Simulation summary

Y2Ni2Pt5Al in P4/mbm by DFT-r2SCAN -> formation energy -0.92 eV/atom
SrBi2FeO6 in R3 by r²SCAN+U -> elastic constant (C15) 4.5 GPa
Nb3Ag2 (110) in I4/mmm, 4.7 Å film by HISS -> work function 4.29 eV
Ce2YRu2 in C2/c by DFT-r2SCAN -> resistivity times mean free path along worst axis 27.8 ×10⁻¹⁶ Ω m²
Sr6SeS5 in C2/m, S vacancy, site 4g at 0 0.33 0 by r²SCAN+rVV10 with HSE06 band edges (remark: further charges may be stable) -> emission width at 300 K (electron capture at charge +2) 0.39 eV
CsPdCl3 in C2/m, on the lattice of CsPdBr3 by rSCAN -> calculated band gap 1.79 eV
Co5Ni in P-3m1 by DFT-r2SCAN -> net magnetic moment 1.71 μB/atom
InAlP (In content 68.75%)/InAsP (P content 75%) heterojunction, pseudomorphic on InP(001) by HSE06 + spin-orbit coupling -> electron barrier from the first layer into the second -0.533 eV, hole barrier from the first layer into the second -0.208 eV, calculated first layer's gap 1.835 eV, calculated second layer's gap 1.094 eV
Y2Mo2O7 pyrochlore by DFT-r2SCAN -> least plasma energy over polarisations 1.50 eV, ratio of the second-greatest to the greatest of the three principal plasma energies 1, share of sunlight that a flat surface absorbs 80 %, transmittance of daylight through a film 10 nm thick 97 %, plasmonic quality −ε1/ε2 at 633 nm 0.00, reflectance at 633 nm 8 %
SrMnSn in P4/nmm, at 600 K by DFT-r2SCAN -> frequency below which heat is carried in 100 nm grains (50%) 56 cm-1, frequency below which heat is carried in 100 nm grains (90%) 114 cm-1
barium hexafluorotitanate in R-3m by DFT-r2SCAN -> bulk modulus 59 GPa
CsInO in Cmce by r²SCAN+rVV10 -> quadrupole coupling size (In) 243 MHz, highest NQR line (In) 39.5 MHz, field gradient Vzz (O) -5.33 ×10²¹ V/m², field gradient's asymmetry (O) 0.91, quadrupole coupling size (O) 3.30 MHz, highest NQR line (O) 0.885 MHz